Calculations on h-ScN (P6_3/mmc) with PET-OMat-S (machine-learned potential) yield a unit cell volume (Z = 2) of 54.47 Å³.
With vdW-DF-cx, we obtain for Ge5Te6 (R-3m) a conventional cell volume (hexagonal axes) of 877.1 Å³, a number of formula units Z of 3 and a volume per atom of 26.58 Å³.
Calculations on rhombohedral GeTi3O8 (R3m) with GFN1-xTB (tight binding) yield a volume of the conventional unit cell (hexagonal axes) of 755.5 Å³, a number of atoms in the cell of 36 and a volume per atom of 20.99 Å³.
With PBEsol, we obtain for rock-salt LaN a cell volume V of 144.5 Å³ and a number of atoms in the cell of 8.
Calculations on tetragonal BaYCuNiO5 (P4mm) with r2SCAN-L yield a unit-cell volume (Z = 1) of 110.2 Å³.
Calculations on orthorhombic Sr2GaSnBi (Pmmn) with r2SCAN+rVV10 yield a volume of the conventional unit cell of 329.2 Å³ and a number of atoms in the cell of 10.
Calculations on monoclinic Ca4I5Br3 (Cm) with PET-OMat-S (machine-learned potential) yield a unit cell volume of 954.1 Å³ and a number of atoms in the cell of 24.
Calculations on tetragonal Lu3BiPd2N3 (P4/mmm) with PBE yield a conventional cell volume of 139.4 Å³, a number of formula units Z of 1 and a volume per atom of 15.49 Å³.
Calculations on trigonal Ga3BN3As (P3m1) with AM05 yield a unit cell volume of 101.0 Å³ and a number of formula units Z of 1.
With LDA, we obtain for rhombohedral RbNaPtH2 (R3m) a unit cell volume (hexagonal axes, 15 atoms) of 336.4 Å³.
Calculations on orthorhombic Sc2TaNbO8 (Immm) with PBE yield a unit cell volume of 289.7 Å³ and a number of formula units Z of 2.
Calculations on rhombohedral Mg2GeZn2O5 (R3m) with r²SCAN yield a unit-cell volume (hexagonal axes) of 377.9 Å³ and a number of formula units Z of 3.
With r²SCAN, we obtain for K2Nb3SbO11 (C2/c) a cell volume V (Z = 4) of 841.2 Å³.
With LDA, we obtain for hexagonal YNbSe4 (P-6m2) a unit-cell volume of 140.7 Å³ and a number of formula units Z of 1.
With MS2, we obtain for CsCuZrS3 (Cmcm) a unit cell volume (24 atoms) of 574.1 Å³ and a volume per atom of 23.92 Å³.
Calculations on cristobalite-type GeO2 (P4_12_12) with MACE-MPA-0 (machine-learned potential) yield a cell volume (Z = 4) of 193.2 Å³ and a volume per atom of 16.10 Å³.
Calculations on monoclinic MnFeF5 (C2/c) with r2SCAN+U yield a volume of the conventional unit cell (Z = 4) of 368.5 Å³.
Calculations on triclinic CsRb3As4H4 (P1) with PBEsol (remark: doubtful: it relaxed to a cell whose proportions differ from the given one's by over 8%) yield a volume of the conventional unit cell of 306.6 Å³ and a number of formula units Z of 1.
Calculations on Ti2SC MAX phase with PBEsol yield a unit-cell volume of 96.80 Å³ and a number of formula units Z of 2.
Calculations on tetragonal FePt3 (P4/mmm) with PBEsol yield a cell volume V of 57.26 Å³ and a number of formula units Z of 1.
With PET-MAD-S 1.6 (machine-learned potential), we obtain for trigonal MgCdZnS3 (P3m1) a unit cell volume of 108.2 Å³ and a number of formula units Z of 1.
Calculations on monoclinic Cs2NaAcI6 (C2/m) with r2SCAN+rVV10 yield a unit-cell volume (20 atoms) of 953.6 Å³.
With r2SCAN+rVV10, we obtain for monoclinic K5USe5 (C2/m) a volume of the unit cell of 755.5 Å³ and a number of atoms in the cell of 22.
With PBE, we obtain for cubic Rb2GeF6 (Fm-3m) a cell volume V of 666.7 Å³ and a number of atoms in the cell of 36.
Calculations on Li6GeTe (I41/amd) with r2SCAN+rVV10 yield a unit cell volume (Z = 4) of 523.5 Å³.
Calculations on monoclinic La3Y3P2As4 (C2) with r²SCAN yield a unit-cell volume (Z = 2) of 638.0 Å³.
Calculations on orthorhombic PtSnS (Pca2_1) with r2SCAN+rVV10 yield a unit cell volume (Z = 4) of 231.1 Å³.
Calculations on trigonal Zr2Mo (P-3m1) with PBEsol yield a unit cell volume of 115.4 Å³, a number of atoms in the cell of 6 and a volume per atom of 19.23 Å³.
Calculations on tetragonal K5Ir4Zn2As6 (I4/mmm) with r2SCAN+rVV10 yield a unit-cell volume of 760.2 Å³ and a number of atoms in the cell of 34.
Calculations on orthorhombic MgSiSb2 (Pna2_1) with PBEsol yield a unit cell volume (Z = 4) of 481.3 Å³.
Calculations on tetragonal CsPd5SnTe2 (P4/mmm) with r2SCAN+rVV10 yield a unit cell volume (9 atoms) of 206.5 Å³.
With PBEsol, we obtain for monoclinic CsNa2SbSeS3 (Cm) a unit cell volume of 479.4 Å³ and a number of atoms in the cell of 16.